Simulation summary

Within PBEsol with spin–orbit coupling, orthorhombic Nb4AuIn (Cmmm, No. 65) is found to have an a-axis plasma energy of 5.6 eV, a plasma frequency along the b axis of 3.7 eV and a plasma frequency ωp along c of 5.1 eV. rhombohedral TiMo4 (R-3m, No. 166) was studied in r²SCAN, where its plasma frequency equals 5.7 eV, its root-mean-square Fermi velocity equals 0.66 ×10⁶ m/s, its logarithmic moment ωln of the Eliashberg function equals 23 meV, its Allen–Dynes root-mean-square phonon frequency ω2 equals 26 meV, its product λ⟨ω²⟩ of electron-phonon coupling strength and mean-square phonon energy equals 150 meV² and its phonon energy ħω where cumulative λ(ω) reaches λ/2 equals 25 meV. Within r²SCAN, hexagonal Nb3Te4 (P6_3/m, No. 176) is found to have a plasma frequency of 1.7 eV, a root-mean-square Fermi velocity of 0.22 ×10⁶ m/s, a total DOS at the Fermi level (both spins) of 0.57 per eV per atom, an electron-phonon coupling strength of 0.75, a transport electron-phonon coupling constant of 1.27 and a phonon energy ħω where cumulative λtr(ω) reaches λtr/2 of 8.5 meV. Within r²SCAN, orthorhombic YSc4O (Cmcm, No. 63) is found to have an a-axis plasma energy of 2.0 eV, a plasma frequency along the b axis of 1.9 eV and a plasma frequency ωp along c of 2.8 eV. Sc3Sb2Te (Immm) was studied in r²SCAN, where its a-axis plasma energy equals 3.6 eV, its plasma frequency along the b axis equals 3.8 eV and its plasma frequency ωp along c equals 3.6 eV. Within PBEsol with spin–orbit coupling, tetragonal MgPdAu2 (P4/mmm, No. 123) is found to have a plasma frequency of 4.7 eV, a root-mean-square Fermi velocity of 0.84 ×10⁶ m/s, a total DOS at the Fermi level (both spins) of 0.20 per eV per atom, an electron-phonon coupling strength of 0.13, a transport electron-phonon coupling constant of 0.13 and a phonon energy ħω where cumulative λtr(ω) reaches λtr/2 of 11 meV. tetragonal SrAu4Cd2 (I4/mmm, No. 139) was studied in PBEsol with spin–orbit coupling, where its plasma frequency equals 4.8 eV, its root-mean-square Fermi velocity equals 0.85 ×10⁶ m/s, its logarithmic moment ωln of the Eliashberg function equals 8.2 meV, its Allen–Dynes root-mean-square phonon frequency ω2 equals 9.9 meV, its product λ⟨ω²⟩ of electron-phonon coupling strength and mean-square phonon energy equals 24 meV² and its phonon energy ħω where cumulative λ(ω) reaches λ/2 equals 7.6 meV. Within PBEsol with spin–orbit coupling, orthorhombic MgRhIr2 (Imm2, No. 44) is found to have an a-axis plasma energy of 6.6 eV, a plasma frequency along the b axis of 3.5 eV and a plasma frequency ωp along c of 4.9 eV.